Computed values

Q: What does PBEsol give for PdPtNi6 (P-3m1) (2 + 2 superlattice)?
A: The electronic density of states near the Fermi level (within about 0.4 eV) is 1.668 states/eV per atom, the near-EF spin polarization is -58.05 % and the maximum spin magnetic moment on a single atom is 0.654 μB.

Task: estimate the HISS result for a neutral vacancy on the Mg sublattice (V_Mg) (site 1 of 4) in Mg8SrBa3 (P3m1) (36-atom simulation cell).
Answer: electronic density of states near the Fermi level (within about 0.4 eV) 0.675 states/eV per atom

Q: What does r²SCAN+SOC give for AlPt3 (I4/mcm)?
A: The electronic density of states near the Fermi level (within about 0.4 eV) is 0.500 states/eV per atom.

Q: What does PBEsol give for Ag3Au3Sn4Sb4 (P-1)?
A: The electronic density of states near the Fermi level (within about 0.4 eV) is 0.413 states/eV per atom.

Task: estimate the r²SCAN result for Pd8TeS (P-4).
Answer: electronic density of states near the Fermi level (within about 0.4 eV) 0.508 states/eV per atom, Voigt–Reuss–Hill shear modulus 37.09 GPa, VRH Young's modulus 102.7 GPa, enthalpy of mixing ΔH_mix from the P-421c end members Pd4S and Pd4Te 2.637 meV atom⁻¹, VRH Poisson's ratio 0.384 and longitudinal wave speed cL in a polycrystal 4.340 km s⁻¹

Task: estimate the PBEsol result for CaCuAuSn2 (P2/m) (1 + 1 superlattice).
Answer: electronic density of states near the Fermi level (within about 0.4 eV) 0.375 states/eV per atom, Voigt–Reuss–Hill shear modulus 23.37 GPa, VRH Young's modulus 63.12 GPa, VRH Poisson's ratio 0.350, longitudinal wave speed cL in a polycrystal 3.566 km s⁻¹ and vt (polycrystal) 1.712 km s⁻¹

Q: What does r²SCAN give for a neutral vacancy on the Y sublattice (V_Y) (site 4 of 4) in Y8C4Bi (C2/m) (26-atom simulation cell)?
A: The electronic density of states near the Fermi level (within about 0.4 eV) is 0.559 states/eV per atom.

Task: estimate the TM result for InAg3 (C2/m).
Answer: electronic density of states near the Fermi level (within about 0.4 eV) 0.308 states/eV per atom

Task: estimate the PBEsol result for neutral antisite Sn on the Cu sublattice (Sn_Cu) (next to 8 Pd and 4 Sn) in Sn2Cu3Pd4 (C2/m) (36-atom simulation cell).
Answer: electronic density of states near the Fermi level (within about 0.4 eV) 0.354 states/eV per atom

Q: What does HSE06 give for Y5Si2O12 (C2/m)?
A: The electronic density of states near the Fermi level (within about 0.4 eV) is 0.357 states/eV per atom.

Task: estimate the HSE06 result for AlMg2Ca3 (P2/m).
Answer: electronic density of states near the Fermi level (within about 0.4 eV) 0.570 states/eV per atom

Q: What does SCAN+rVV10 give for Ni7RhYMg3 (Cm)?
A: The electronic density of states near the Fermi level (within about 0.4 eV) is 0.893 states/eV per atom.

Task: estimate the mBEEF result for Au3Ba2YO6 (P4/mmm).
Answer: electronic density of states near the Fermi level (within about 0.4 eV) 0.082 states/eV per atom

Q: What does r²SCAN+D3(BJ) give for a substitutional P impurity at the Se site (P_Se) (next to 2 Hf and 1 V) in V2ZrHf2Se10 (C2/m) (5% P substitution) (remark: doubtful: the cells may differ in a second way, such as a distortion that only some of them made, so their differences needn't come from the stated change)?
A: The electronic density of states near the Fermi level (within about 0.4 eV) is 0.345 states/eV per atom, the near-EF spin polarization is 51.71 % and the total spin moment ms of the cell is 3.857 μB.

Task: estimate the OFR2 result for L12 Pd3Pu (Pm-3m) (remark: not the ground state; doubtful: the cell isn't fully relaxed).
Answer: electronic density of states near the Fermi level (within about 0.4 eV) 3.124 states/eV per atom and maximum spin magnetic moment on a single atom 0.034 μB
When it is measured, the ordered moment is 0.8 μB (for Pu).

Q: What does BEEF-vdW give for Rh3PrB2 (P6/mmm)?
A: The electronic density of states near the Fermi level (within about 0.4 eV) is 1.060 states/eV per atom, the near-EF spin polarization is 59.42 % and the maximum spin magnetic moment on a single atom is 2.011 μB.

Task: estimate the r²SCAN result for Ru6Cu2IrCo6 (Cm) (+1.6% uniaxial strain along [001], other dimensions held) (remark: not the ground state).
Answer: electronic density of states near the Fermi level (within about 0.4 eV) 0.988 states/eV per atom, near-EF spin polarization -9.25 %, maximum spin magnetic moment on a single atom 2.070 μB, elastic strain energy 3.940 meV atom⁻¹ and uniaxial stress σ (positive in tension) 6.232 GPa

Task: estimate the r²SCAN result for Ag7Pd2 (P-62m).
Answer: electronic density of states near the Fermi level (within about 0.4 eV) 0.277 states/eV per atom

Task: estimate the PBEsol result for CuSb2 (Pnnm).
Answer: electronic density of states near the Fermi level (within about 0.4 eV) 0.467 states/eV per atom

Task: estimate the MS1 result for Co5Sn7 (I4mm).
Answer: electronic density of states near the Fermi level (within about 0.4 eV) 0.558 states/eV per atom

Q: What does LDA give for Sn3TiSe8 (P2/m) (+1.2% strain applied along the [100] axis)?
A: The electronic density of states near the Fermi level (within about 0.4 eV) is 0.312 states/eV per atom.

Q: What does HSEsol give for AlZn3Y4 (Pmmm)?
A: The electronic density of states near the Fermi level (within about 0.4 eV) is 0.583 states/eV per atom.

Q: What does PBEsol give for Ir substituting for Co (next to 12 Co) in Co7Ni (Fm-3m) (3.57% Ir)?
A: The electronic density of states near the Fermi level (within about 0.4 eV) is 1.153 states/eV per atom, the near-EF spin polarization is -56.39 %, the total spin moment ms of the cell is 47.36 μB and the maximum spin magnetic moment on a single atom is 1.699 μB.

Q: What does AM05 give for CrBaS2 (P4/nmm) (FM configuration)?
A: The electronic density of states near the Fermi level (within about 0.4 eV) is 0.264 states/eV per atom, the near-EF spin polarization is 43.45 % and the maximum spin magnetic moment on a single atom is 3.196 μB.